r2SCAN run on RhYBN [P4/nmm, #129] finished: formation energy = -1.29 eV/atom
GFN1-xTB (tight binding) run on Ti4WC4N [R-3m] finished: V/N = 9.5 Å³/atom
PET-OMat-S (machine-learned potential) run on CdBeGe₂As₄ [I4̄, #82], neutral Ge on the As site, 32-atom host supercell, chemical potentials taken from the elemental phases finished: formation enthalpy = 0.70 eV
r2SCAN+U run on Ni₄Mo₄O₁₉ [P1, #1] finished: electron density-of-states effective mass = 20 m₀, conduction band effective density of states Nc at 300 K = 2.3e+21 per cm³, splitting between the lowest CB and the next like-spin CB = 0.07 eV, hole effective mass = 41 m₀, valence band DOS mass = 13 m₀, effective valence band density of states (300 K) = 1.2e+21 per cm³
HSE06 run on hexagonal InSc₃ [P6₃/mmc, #194] (remark: doubtful: the k-mesh, or the interpolation on it, may be too coarse) finished: DOS near EF (about ±0.2 eV) = 1.233 states/eV per atom
SG4 run on Sr3In2Sn2 [Immm] finished: DOS near EF (about ±0.2 eV) = 0.324 states/eV per atom
LDA run on cadmium oxide [Fm3̄m, #225], ε_[001] = -1.6%, uniaxial finished: lowest ω_opt(Γ) (< 0 if imaginary) = 273.5 cm-1
r2SCAN+rVV10 run on Fm-3m BaF2(110) on I41/amd TiO2(101) finished: W_sep = 0.646 J/m², minimum distance across the interface d_min = 1.96 Å, interfacial dipole = -2.05 eV